Calculated properties

| crystal | symmetry | case | functional | result |
|---|---|---|---|---|
| Li3H3I2ClBr3 | Cm | +0.5% biaxial strain in the (001) plane | PBEsol | lowest optical phonon frequency at Γ (imaginary shown as negative) 26.56 1/cm; average high-frequency dielectric constant 3.220; orientationally averaged refractive index in the long-wavelength limit 1.794 |
| Li2BeSnTe4 | I-4 | - | r2SCAN | lowest optical phonon frequency at Γ (imaginary shown as negative) 51.60 1/cm; average high-frequency dielectric constant 6.929; orientationally averaged refractive index in the long-wavelength limit 2.632 |
| MgPtAgIn | F-43m | - | r2SCAN | lowest optical phonon frequency at Γ (imaginary shown as negative) 82.25 1/cm; electron-phonon coupling strength λ 0.395; average distance an electron travels between collisions at room temperature 14.74 nm |
| GeAs2S2Te2 | R3m | - | rVV10 | lowest optical phonon frequency at Γ (imaginary shown as negative) -55.55 1/cm |